Calculated properties

| Crystal | Symmetry | Method | Result |
|---|---|---|---|
| Y₂FePt₄Ge₃ | #115 | r²SCAN | yttrium electric field gradient (V_zz) -2.46 ×10²¹ V/m²; η_Q(Y) 0.94; iron electric field gradient (V_zz) -2.15 ×10²¹ V/m²; η_Q(Fe) 0.00 |
| Y₃ZrS₆ | #148 | r²SCAN | yttrium electric field gradient (V_zz) -4.77 ×10²¹ V/m²; η_Q(Y) 0.38 |
| Sc₄Co₇Ge₆ | #229 | r²SCAN | scandium electric field gradient (V_zz) 5.28 ×10²¹ V/m²; η_Q(Sc) 0.06; Sc NQCC (absolute value) 28.1 MHz; highest-frequency Sc NQR line 6.01 MHz; germanium electric field gradient (V_zz) 3.00 ×10²¹ V/m²; η_Q(Ge) 0.00 |
| Pb2Cm2O7 | Fd-3m | r²SCAN | lead electric field gradient (V_zz) 23.7 ×10²¹ V/m²; η_Q(Pb) 0.00 |
| LaNi₃Pt₂ | #191 | r²SCAN | lanthanum electric field gradient (V_zz) 16.9 ×10²¹ V/m²; η_Q(La) 0.00; La NQCC (absolute value) 84.1 MHz; highest-frequency La NQR line 18.0 MHz; nickel electric field gradient (V_zz) 1.68 ×10²¹ V/m²; η_Q(Ni) 0.65 |
| Hf₂TiInB | #123 | r²SCAN | boron electric field gradient (V_zz) -0.15 ×10²¹ V/m²; η_Q(B) 0.00; B NQCC (absolute value) 0.143 MHz; highest-frequency B NQR line 0.071 MHz |
| ScCo₃Ga₂ | #191 | r²SCAN | gallium electric field gradient (V_zz) -10.6 ×10²¹ V/m²; η_Q(Ga) 0.81; Ga NQCC (absolute value) 43.9 MHz; highest-frequency Ga NQR line 24.2 MHz |
| TlSn₂Cl₆ | #12 | r2SCAN+rVV10 | thallium electric field gradient (V_zz) 6.32 ×10²¹ V/m²; η_Q(Tl) 0.38; tin electric field gradient (V_zz) -7.47 ×10²¹ V/m²; η_Q(Sn) 0.43 |
| Ca₃IrIn₃Ge₂ | #189 | r²SCAN | calcium electric field gradient (V_zz) 0.75 ×10²¹ V/m²; η_Q(Ca) 0.18; Ca NQCC (absolute value) 0.735 MHz; highest-frequency Ca NQR line 0.157 MHz; indium electric field gradient (V_zz) -9.95 ×10²¹ V/m²; η_Q(In) 0.49 |
| AuNbF₁₀ | #2 | r2SCAN+rVV10 | niobium electric field gradient (V_zz) -11.7 ×10²¹ V/m²; η_Q(Nb) 0.64; Nb NQCC (absolute value) 90.2 MHz; highest-frequency Nb NQR line 14.5 MHz |
| Na3CrH7 | Cm | r²SCAN | chromium electric field gradient (V_zz) 3.43 ×10²¹ V/m²; η_Q(Cr) 0.04; Cr NQCC (absolute value) 12.4 MHz; highest-frequency Cr NQR line 6.22 MHz |
| Y₅MgIn₃ | #193 | r²SCAN | magnesium electric field gradient (V_zz) -0.65 ×10²¹ V/m²; η_Q(Mg) 0.00; Mg NQCC (absolute value) 3.14 MHz; highest-frequency Mg NQR line 0.941 MHz; indium electric field gradient (V_zz) -7.15 ×10²¹ V/m²; η_Q(In) 0.41 |
| VNiRhZn | #99 | r²SCAN | vanadium electric field gradient (V_zz) 1.92 ×10²¹ V/m²; η_Q(V) 0.00; V NQCC (absolute value) 2.42 MHz; highest-frequency V NQR line 0.518 MHz; nickel electric field gradient (V_zz) -1.28 ×10²¹ V/m²; η_Q(Ni) 0.00 |
| usovite-type Ba₂CaCuV₂F₁₄ | - | r2SCAN+U | vanadium electric field gradient (V_zz) -8.37 ×10²¹ V/m²; η_Q(V) 0.32; V NQCC (absolute value) 10.5 MHz; highest-frequency V NQR line 2.23 MHz |
| MgHf3Fe8 | R3m | r²SCAN | magnesium electric field gradient (V_zz) 0.03 ×10²¹ V/m² |
| Ag₂BiGaS₄ | #31 | r²SCAN | gallium electric field gradient (V_zz) 3.17 ×10²¹ V/m²; η_Q(Ga) 0.98; Ga NQCC (absolute value) 13.1 MHz; highest-frequency Ga NQR line 7.53 MHz |
| LaAgZn11 | C2/m | r²SCAN | lanthanum electric field gradient (V_zz) 5.17 ×10²¹ V/m²; η_Q(La) 0.50; La NQCC (absolute value) 25.7 MHz; highest-frequency La NQR line 5.37 MHz; silver electric field gradient (V_zz) 1.37 ×10²¹ V/m²; η_Q(Ag) 0.74 |
| Ru₃CuGa₄ | #47 | r²SCAN | copper electric field gradient (V_zz) 4.77 ×10²¹ V/m²; η_Q(Cu) 0.20; Cu NQCC (absolute value) 25.4 MHz; highest-frequency Cu NQR line 12.8 MHz |
| C₇H₁₂ClNO₆ | #2 | r2SCAN+rVV10 | nitrogen electric field gradient (V_zz) 2.70 ×10²¹ V/m²; η_Q(N) 0.28; N NQCC (absolute value) 1.34 MHz; highest-frequency N NQR line 1.09 MHz; chlorine electric field gradient (V_zz) -4.43 ×10²¹ V/m²; η_Q(Cl) 0.60 |
| La₃Ag | #44 | r²SCAN | silver electric field gradient (V_zz) 5.71 ×10²¹ V/m²; η_Q(Ag) 0.56 |
| In₈Bi | #139 | r²SCAN | bismuth electric field gradient (V_zz) 11.9 ×10²¹ V/m²; η_Q(Bi) 0.00; Bi NQCC (absolute value) 121 MHz; highest-frequency Bi NQR line 20.2 MHz |
| Ba₂NiRhGa₆ | #166 | r²SCAN | barium electric field gradient (V_zz) -7.27 ×10²¹ V/m²; η_Q(Ba) 0.00; Ba NQCC (absolute value) 41.5 MHz; highest-frequency Ba NQR line 20.7 MHz; nickel electric field gradient (V_zz) 2.45 ×10²¹ V/m²; η_Q(Ni) 0.00 |
| WCrCoIr | #47 | r²SCAN | chromium electric field gradient (V_zz) -1.64 ×10²¹ V/m²; Cr NQCC (absolute value) 5.97 MHz; highest-frequency Cr NQR line 3.03 MHz |
| Y₈PdZn₂ | #12 | r²SCAN | palladium electric field gradient (V_zz) 1.63 ×10²¹ V/m²; η_Q(Pd) 0.64; Pd NQCC (absolute value) 26.1 MHz; highest-frequency Pd NQR line 7.33 MHz; zinc electric field gradient (V_zz) -4.13 ×10²¹ V/m²; η_Q(Zn) 0.36 |